Calculated properties

[DFT (r2SCAN)] FeSi (space group Pm-3m): unit-cell volume = 20.28 Å³, number of formula units Z = 1, volume per atom = 10.14 Å³